La2Rh3Cu (R-3m, #166) / DFT (r2SCAN) / E_above_hull: 11 meV per atom / crystal binding energy relative to isolated atoms: 5.31 eV atom⁻¹ / electronic density of states at the Fermi level N(EF): 0.53 per eV per atom / Sommerfeld parameter γ from the bare DOS at EF: 7.44 mJ/(mol K²) / volumetric mass density: 9.80 g/cm^3
Rb2CuVO4 (P21/m) / PET-MAD, harmonic, at constant volume, on a structure that the potential relaxed and DFT didn't / constant-volume heat capacity CV at 298 K (MLIP, harmonic approximation): 160.8 J/(mol K)
Ca2VN3 (C2/c, #15) / DFT (r2SCAN) / molar heat capacity at constant volume at 50 K: 13.8 J/(mol K) / molar heat capacity at constant volume at 100 K: 47.4 J/(mol K) / molar heat capacity at constant volume at 200 K: 91.2 J/(mol K) / molar heat capacity at constant volume at 298 K: 113.4 J/(mol K) / molar heat capacity at constant volume at 600 K: 137.4 J/(mol K) / molar heat capacity at constant volume at 1000 K: 145.2 J/(mol K)
Rb3KMn2Cl9 (P-3m1, #164) / r2SCAN+U+rVV10 / E_above_hull: 38 meV per atom / electronic density of states at the Fermi level N(EF): 0.17 per eV per atom / Sommerfeld parameter γ from the bare DOS at EF: 5.9 mJ/(mol K²) / volumetric mass density: 2.83 g/cm^3
Fe7Ir (P4/mmm, #123) / DFT (r2SCAN) / E_above_hull: 0.0 meV per atom / crystal binding energy relative to isolated atoms: 5.06 eV atom⁻¹ / electronic density of states at the Fermi level N(EF): 0.63 per eV per atom / Sommerfeld parameter γ from the bare DOS at EF: 12.00 mJ/(mol K²) / volumetric mass density: 9.91 g/cm^3 / ΔEf with SOC: -0.092 eV atom⁻¹
Y2RhZn (Amm2, #38) / DFT (r2SCAN) / E_above_hull: 26 meV per atom / crystal binding energy relative to isolated atoms: 4.41 eV atom⁻¹ / electronic density of states at the Fermi level N(EF): 0.71 per eV per atom / Sommerfeld parameter γ from the bare DOS at EF: 6.68 mJ/(mol K²) / volumetric mass density: 6.45 g/cm^3
Y7Cu2Te2 (Imm2, #44) / DFT (r2SCAN) / E_above_hull: 0.0 meV per atom / crystal binding energy relative to isolated atoms: 4.42 eV atom⁻¹ / electronic density of states at the Fermi level N(EF): 0.64 per eV per atom / Sommerfeld parameter γ from the bare DOS at EF: 16.5 mJ/(mol K²) / volumetric mass density: 5.56 g/cm^3 / ΔEf with SOC: -0.670 eV atom⁻¹
Ti2V2C3 (R-3m, #166) / a learned potential, harmonic, at constant volume, without any electrons' part, on a structure that the potential relaxed and DFT didn't / constant-volume heat capacity CV at 298 K (MLIP, harmonic approximation): 121.1 J/(mol K)